Simulation summary

With r2SCAN, we obtain for Y2RuAg [P4/mmm] a formation energy relative to the convex hull of 0.0 meV per atom, a cohesion energy of 4.75 eV/atom, a density of states at the Fermi energy of 0.53 per eV per atom, an unenhanced Sommerfeld coefficient γ of 4.96 mJ/(mol K²) and a crystal density of 7.38 g/cm3. Calculations on tetragonal FeCo2AlC [P4/mmm, No. 123] with PBEsol+DMFT yield an electronic specific-heat coefficient γ of 21.515 mJ/(mol K²). With PBEsol+DMFT, we obtain for tetragonal CaTi2In4 [I4/mmm, No. 139] an electronic specific-heat coefficient γ of 21.385 mJ/(mol K²). With PBEsol+DMFT, we obtain for the (010) surface of Nb2CoSi2 [C2/m] (5.5 Å film) an electronic specific-heat coefficient γ of 15.845 mJ/(mol K²). With r2SCAN, we obtain for tetragonal HfTi2ZnN [P4/mmm, No. 123] a formation energy relative to the convex hull of 67 meV per atom, a cohesion energy of 5.33 eV/atom, a density of states at the Fermi energy of 0.52 per eV per atom, an unenhanced Sommerfeld coefficient γ of 6.20 mJ/(mol K²), a crystal density of 7.99 g/cm3 and a spin-orbit-corrected formation energy per atom of -0.929 eV/atom. With r2SCAN, we obtain for Zr4Pt2In5 [P2/m] a formation energy relative to the convex hull of 47 meV per atom, a cohesion energy of 4.85 eV/atom, a density of states at the Fermi energy of 0.47 per eV per atom, an unenhanced Sommerfeld coefficient γ of 12.1 mJ/(mol K²), a crystal density of 9.38 g/cm3 and a spin-orbit-corrected formation energy per atom of -0.654 eV/atom. With PBEsol+DMFT, we obtain for a (010)-oriented trigonal Ca2NiC2 surface [P-3m1, No. 164] (thickness t = 4.4 Å) an electronic specific-heat coefficient γ of 8.220 mJ/(mol K²). Calculations on orthorhombic Ti3IrO [Cmcm, No. 63] with PBEsol+DMFT yield an electronic specific-heat coefficient γ of 10.140 mJ/(mol K²).